Q: What does r²SCAN give for L10 FePd [P4/mmm]?
A: The bulk modulus B is 179 GPa.

Task: estimate the PBEsol result for orthorhombic Rb<sub>2</sub>CuBi [Cmcm].
Answer: bulk modulus B 15 GPa

Q: What does r²SCAN give for SrPtGa [Pnma]?
A: The bulk modulus B is 77 GPa.

Q: What does r2SCAN+U give for Na2CuSiO4 [P42/m]?
A: The bulk modulus B is 96 GPa.

Task: estimate the r²SCAN result for tetragonal MnFeAl<sub>4</sub> [P4/mmm].
Answer: bulk modulus B 116 GPa

Task: estimate the MACE-MPA-0 (machine-learned potential) result for monoclinic ordered Rb<sub>2</sub>PdAs<sub>0.5</sub>P<sub>1.5</sub> [Pm].
Answer: bulk modulus B 25 GPa

Q: What does r2SCAN+rVV10 give for monoclinic Cs<sub>2</sub>UO<sub>2</sub>(NO<sub>3</sub>)<sub>4</sub> [P2<sub>1</sub>/c]?
A: The bulk modulus B is 22 GPa.

Q: What does r²SCAN give for cubic SrTl [Pm-3m]?
A: The bulk modulus B is 30 GPa.

Task: estimate the r2SCAN+rVV10 result for monoclinic Ba<sub>4</sub>RhSe [C2/m].
Answer: bulk modulus B 13 GPa

Task: estimate the PET-MAD-S 1.6 (machine-learned potential) result for tetragonal RhAuCd<sub>2</sub>In<sub>2</sub> [P4mm] (1/1 superlattice).
Answer: bulk modulus B 76 GPa

Task: estimate the r²SCAN result for LiMg31O32 [Pm-3m].
Answer: bulk modulus B 164 GPa

Q: What does r2SCAN+rVV10 give for tetragonal La<sub>8</sub>InBi<sub>5</sub> [I-4]?
A: The bulk modulus B is 52 GPa.

Q: What does HSE06 give for tetragonal V<sub>2</sub>Ga [I4/mmm]?
A: The bulk modulus B is 175 GPa.

Task: estimate the r²SCAN result for monoclinic Bi<sub>2</sub>Mo<sub>3</sub>O<sub>10</sub>(TeO<sub>3</sub>)<sub>2</sub> [C2/c].
Answer: bulk modulus B 51 GPa

Task: estimate the EAM (force field) result for Ni5Co2Pt4 [Cm].
Answer: bulk modulus B 202 GPa

Task: estimate the r²SCAN result for orthorhombic Ba<sub>4</sub>PtAg<sub>3</sub> [Pmm2].
Answer: bulk modulus B 27 GPa

Task: estimate the PET-MAD-S 1.6 (machine-learned potential) result for tetragonal TiNb<sub>2</sub>CN<sub>2</sub> [I4/mmm].
Answer: bulk modulus B 244 GPa

Q: What does r2SCAN+rVV10 give for orthorhombic cesium tetrabromocuprate(II) [Pnma]?
A: The bulk modulus B is 15 GPa.

Q: What does r²SCAN give for tetragonal La<sub>2</sub>Zr<sub>2</sub>O<sub>5</sub>S<sub>2</sub> [I4/mmm]?
A: The bulk modulus B is 128 GPa.

Task: estimate the optB88-vdW result for gamma titanium aluminide.
Answer: bulk modulus B 115 GPa
As measured, TiAl (γ, P4/mmm) has a bulk modulus of 110 GPa (298 K).

Q: What does r²SCAN give for tetragonal SrLa<sub>4</sub>Ni<sub>2</sub>N<sub>5</sub> [I4/mmm]?
A: The bulk modulus B is 110 GPa.

Q: What does r²SCAN give for monoclinic Tb<sub>3</sub>Si<sub>2</sub>S<sub>8</sub>I [C2/c]?
A: The bulk modulus B is 59 GPa.

Q: What does MACE-MPA-0 (machine-learned potential) give for tetragonal Sc<sub>5</sub>Pt<sub>4</sub>Hg [P4/mmm]?
A: The bulk modulus B is 112 GPa.

Q: What does r2SCAN+U+rVV10 give for monoclinic Fe<sub>12</sub>Si<sub>2</sub>O<sub>21</sub>(OH)<sub>2</sub> [C2]?
A: The bulk modulus B is 107 GPa.